formula	space group	case	functional	remark	result
C12H16O3	P-1, No. 2	-	r2SCAN+rVV10	-	energy above hull 131 meV/atom; cohesive energy 4.75 eV/atom; density 1.33 g/cm³
CaAg3In2	P63/mmc, No. 194	-	r2SCAN	-	mean Bader charge (Ca) 1.40 e; mean Bader charge (Ag) -0.55 e; mean Bader charge (In) 0.12 e
Ca3MgCu3	Cmcm, No. 63	-	r2SCAN	-	resistivity times mean free path along worst axis 27.0 ×10⁻¹⁶ Ω m²
Ba2CaAl2Sb4	C2/m, No. 12	-	r2SCAN+rVV10	-	distance to the next valence band 0.32 eV
Nb2WSi6	C222, No. 21	-	r2SCAN+SOC	-	formation energy -0.4 eV/atom
Y2Pt3InAl4	P-4m2, No. 115	-	r2SCAN	-	electrons per atom (filled shells, Y 4d) 2.0; band centre from the Fermi level (filled shells, Y 4d) -2.33 eV; electrons per atom (filled shells, Pt 5d) 9.0; band centre from the Fermi level (filled shells, Pt 5d) -3.84 eV; electrons per atom (filled shells, In 5s) 0.9; band centre from the Fermi level (filled shells, In 5s) -6.88 eV
rock-salt ZrSe	-	-	r2SCAN+rVV10	-	density 6.96 g/cm³; energy above competing phases 393 meV/atom; cohesive energy 5.54 eV/atom; states at Fermi level 0.76 per eV per atom
HoCoSi2	Cmcm, No. 63	-	r2SCAN	-	interband ε2 (3 eV) 12; interband ε2 (5 eV) 9.5
ErPd3S4	Pm-3n	-	r2SCAN	-	plasma energy 2.6 eV; root mean square Fermi speed 0.28 ×10⁶ m/s; coupling weighted logarithmic mean phonon energy 13 meV; coupling weighted root mean square phonon energy 20 meV; lambda times mean square phonon energy 230 meV²; phonon energy below which half of lambda lies 10 meV
Sc4MgCu5	P4/mmm, No. 123	-	r2SCAN	-	resistivity times mean free path along worst axis 12.2 ×10⁻¹⁶ Ω m²
C2NF3	R3m, No. 160	-	HSE06+D3	-	calculated band gap 9.2 eV
LaHfAu2Ga2	P-6m2, No. 187	-	r2SCAN	-	field gradient Vzz (Ga) 7.49 ×10²¹ V/m²; field gradient's asymmetry (Ga) 0.00; quadrupole coupling size (Ga) 31.0 MHz; highest NQR line (Ga) 15.5 MHz
BaMg2Bi2	P-3m1	-	r2SCAN+rVV10	-	calculated least direct gap 1.11 eV; calculated band gap with spin-orbit coupling 0.46 eV
WC-type molybdenum mononitride	-	dilute boron-on-nitrogen substitution	r2SCAN	-	heat of solution at saturation -0.12 eV; change of volume 1.4 Å³ per solute atom
hexagonal Al5C3N(0001) on top of cubic PbTiO3(100)	-	-	r2SCAN+rVV10 with HSE06 band edges	-	valence offset (film less substrate) 1.68 eV; conduction offset (film less substrate) 1.27 eV
HfTaMoIr	F-43m, No. 216	-	r2SCAN	-	colour CIELAB (L*) 78; colour CIELAB (a*) 4; colour CIELAB (b*) -6; colour CIELAB (C*) 7
SrRhIr	Imma	-	r2SCAN	-	elastic constant (C44) 57.7 GPa; elastic constant (C55) 55.0 GPa; elastic constant (C66) 46.3 GPa
Y2Rh3PtGa4	P-4m2, No. 115	-	r2SCAN	-	permittivity at 633 nm (ε1) -3.6; permittivity at 633 nm (ε2) 13
CaZnIn	Pnma, No. 62	-	r2SCAN	-	bulk modulus 49 GPa
Ba3AlN3	P21/c, No. 14	-	r2SCAN	-	mean electron effective mass 1.70 m_e
YMg14Sb	Amm2	-	r2SCAN	-	resistivity times mean free path along worst axis 28.6 ×10⁻¹⁶ Ω m²
Pt3Zn2Ga	Cmmm	-	r2SCAN	-	field gradient Vzz (Ga) -3.58 ×10²¹ V/m²; field gradient's asymmetry (Ga) 0.45; quadrupole coupling size (Ga) 14.8 MHz; highest NQR line (Ga) 7.64 MHz
calcium pyroniobate (Ca2Nb2O7)	Cmc21, No. 36	(010) surface, outermost layer O, subsurface Ca and O	r2SCAN	-	surface energy 0.6 J/m2
SrCaCu2	Amm2	-	PET-OMat-S (machine-learned potential)	without LO-TO splitting	highest zone-center phonon frequency 170 cm-1
amorphous 55.7SiO₂·41.2SrO·3.1Al₂O₃	-	-	r2SCAN+rVV10	a learned potential made the glass	density 3.429 g/cm³; Young's modulus 63.168 GPa; mean coordination of the cations 5.159; mean bond length 2.146 Å; formation energy -3.178 eV/atom
Ba3Sc2O5Se	P4/mmm, No. 123	free carriers (electrons)	HSE06+SOC	-	Seebeck coefficient at 600 K (doping 1e+18 per cm³) -541 μV/K; Seebeck coefficient at 600 K (doping 1e+19 per cm³) -346 μV/K; Seebeck coefficient at 600 K (doping 1e+20 per cm³) -172 μV/K; Seebeck coefficient at 600 K (doping 1e+21 per cm³) -61 μV/K
amorphous indium gallium oxide (In0.56Ga0.44O1.5)	-	-	r2SCAN with HSE06's shift	a learned potential made the glass	refractive index at 633 nm 2.048
C26H34O8	P1, No. 1	-	r2SCAN+rVV10	-	energy above hull 182 meV/atom; cohesive energy 4.73 eV/atom; density 1.40 g/cm³
Sb2TlO4F	C2/m, No. 12	-	PBEsol	-	calculated band gap 1.0 eV
Ca2ZrSnO6	Pmm2	on the lattice of Pb2ZrSnO6	r2SCAN+rVV10	doubtful	hole mass (harmonic mean over directions) 1.619 m_e
Sr2IrZn7	P-4m2, No. 115	neutral strontium monovacancy, 30-atom cell, from the pure elements	SG4	doubtful: it includes the strain energy of another functional's geometry	formation energy 3.3 eV
BiScO3	R3m	-	r2SCAN	-	strongest infrared line 502 cm-1; strongest infrared line's intensity 1719 km/mol; total infrared intensity 5038 km/mol; highest polar longitudinal frequency 671 cm-1